First-principles data

At the r²SCAN+rVV10 level, BaSr2As2 [P-3m1] shows a quadrupole coupling size (Sr) of 26.9 MHz, a highest NQR line (Sr) of 4.49 MHz, a field gradient Vzz (As) of 1.93 ×10²¹ V/m², a field gradient's asymmetry (As) of 0.00, a quadrupole coupling size (As) of 14.5 MHz and a highest NQR line (As) of 7.26 MHz.

According to DFT (r2SCAN), La3CoCu [P-1] has a quadrupole coupling size (Cu) of 36.6 MHz and a highest NQR line (Cu) of 19.3 MHz.

According to DFT (r2SCAN), RbNa2GaO3 [Cmcm] has a quadrupole coupling size (Na) of 2.40 MHz, a highest NQR line (Na) of 1.25 MHz, a field gradient Vzz (Ga) of -8.57 ×10²¹ V/m², a field gradient's asymmetry (Ga) of 0.18, a quadrupole coupling size (Ga) of 35.4 MHz and a highest NQR line (Ga) of 17.8 MHz.

At the DFT (r2SCAN) level, Zr2Co3Sn [P63/mmc] shows a quadrupole coupling size (Co) of 30.7 MHz, a highest NQR line (Co) of 6.58 MHz, a field gradient Vzz (Sn) of 0.73 ×10²¹ V/m² and a field gradient's asymmetry (Sn) of 0.00.

At the r²SCAN+rVV10 level, Rb2LiSbS4 [Fddd] shows a quadrupole coupling size (Li) of 0.068 MHz, a highest NQR line (Li) of 0.037 MHz, a field gradient Vzz (Sb) of 2.05 ×10²¹ V/m², a field gradient's asymmetry (Sb) of 0.95, a quadrupole coupling size (Sb) of 27.0 MHz and a highest NQR line (Sb) of 7.19 MHz.

According to r²SCAN+U, CoMnO3 [C2/m] has a quadrupole coupling size (Mn) of 32.6 MHz and a highest NQR line (Mn) of 9.29 MHz.

At the DFT (r2SCAN) level, RbZn3F9 [P6/mmm] shows a quadrupole coupling size (Zn) of 4.59 MHz and a highest NQR line (Zn) of 1.36 MHz.

According to DFT (r2SCAN), CaZnO2 [P3121] has a quadrupole coupling size (Zn) of 16.1 MHz, a highest NQR line (Zn) of 4.53 MHz, a field gradient Vzz (O) of 5.68 ×10²¹ V/m², a field gradient's asymmetry (O) of 0.38, a quadrupole coupling size (O) of 3.52 MHz and a highest NQR line (O) of 1.03 MHz.

According to r²SCAN+rVV10, SrZnCl4 [I41/a] has a quadrupole coupling size (Zn) of 7.02 MHz, a highest NQR line (Zn) of 2.11 MHz, a field gradient Vzz (Cl) of 10.8 ×10²¹ V/m², a field gradient's asymmetry (Cl) of 0.48, a quadrupole coupling size (Cl) of 21.4 MHz and a highest NQR line (Cl) of 11.1 MHz.

At the DFT (r2SCAN) level, Ni2In-type MnCoSi shows a quadrupole coupling size (Co) of 66.9 MHz, a highest NQR line (Co) of 14.3 MHz, a field gradient Vzz (Si) of 5.32 ×10²¹ V/m² and a field gradient's asymmetry (Si) of 0.00.

According to DFT (r2SCAN), Y2CoZn [P21/m] has a quadrupole coupling size (Zn) of 14.5 MHz and a highest NQR line (Zn) of 4.33 MHz.

According to r²SCAN+rVV10, C7H9Br4NTi [Aea2] has a quadrupole coupling size (Ti) of 32.5 MHz and a highest NQR line (Ti) of 6.93 MHz.

According to r²SCAN+rVV10, Rb2SrMgBi2 [Pmc21] has a quadrupole coupling size (Mg) of 3.22 MHz and a highest NQR line (Mg) of 0.872 MHz.

At the r²SCAN+rVV10 level, Sr2CaIn2Bi4 [C2/m] shows a quadrupole coupling size (Ca) of 1.22 MHz, a highest NQR line (Ca) of 0.241 MHz, a field gradient Vzz (In) of 8.40 ×10²¹ V/m², a field gradient's asymmetry (In) of 0.84, a quadrupole coupling size (In) of 157 MHz and a highest NQR line (In) of 24.6 MHz.

According to DFT (r2SCAN), Na3Ca2TcO6 [C2/m] has a quadrupole coupling size (Tc) of 30.3 MHz and a highest NQR line (Tc) of 5.00 MHz.

According to DFT (r2SCAN), SrMn2P4 [I4/mmm] has a quadrupole coupling size (Mn) of 15.7 MHz, a highest NQR line (Mn) of 4.27 MHz, a field gradient Vzz (P) of 8.14 ×10²¹ V/m² and a field gradient's asymmetry (P) of 0.90.

At the DFT (r2SCAN) level, GeNb(PO4)3 [R3c] shows a quadrupole coupling size (Nb) of 35.8 MHz, a highest NQR line (Nb) of 5.96 MHz, a field gradient Vzz (P) of -1.78 ×10²¹ V/m² and a field gradient's asymmetry (P) of 0.33.

At the DFT (r2SCAN) level, SrMgAl4 [P6/mmm] shows a quadrupole coupling size (Mg) of 0.240 MHz, a highest NQR line (Mg) of 0.072 MHz, a field gradient Vzz (Al) of 1.60 ×10²¹ V/m², a field gradient's asymmetry (Al) of 0.00, a quadrupole coupling size (Al) of 5.67 MHz and a highest NQR line (Al) of 1.70 MHz.

According to DFT (r2SCAN), VCoP [Pnma] has a quadrupole coupling size (Co) of 9.73 MHz, a highest NQR line (Co) of 2.05 MHz, a field gradient Vzz (P) of 0.24 ×10²¹ V/m² and a field gradient's asymmetry (P) of 0.48.

According to DFT (r2SCAN), KBaBP2O8 [Cc] has a quadrupole coupling size (Ba) of 61.5 MHz, a highest NQR line (Ba) of 34.6 MHz, a field gradient Vzz (B) of -0.092 ×10²¹ V/m², a field gradient's asymmetry (B) of 0.95, a quadrupole coupling size (B) of 0.090 MHz and a highest NQR line (B) of 0.051 MHz.

At the DFT (r2SCAN) level, CuIn [Cmcm] shows a quadrupole coupling size (In) of 96.3 MHz and a highest NQR line (In) of 15.7 MHz.

According to DFT (r2SCAN), DyCuGe [P63mc] has a quadrupole coupling size (Ge) of 13.2 MHz and a highest NQR line (Ge) of 2.20 MHz.

At the DFT (r2SCAN) level, ScHfNi [Pnma] shows a quadrupole coupling size (Hf) of 1005 MHz, a highest NQR line (Hf) of 215 MHz, a field gradient Vzz (Ni) of 4.96 ×10²¹ V/m², a field gradient's asymmetry (Ni) of 0.21, a quadrupole coupling size (Ni) of 19.4 MHz and a highest NQR line (Ni) of 9.78 MHz.

At the DFT (r2SCAN) level, Y8Pd2Zn [C2/m] shows a quadrupole coupling size (Zn) of 3.35 MHz and a highest NQR line (Zn) of 0.906 MHz.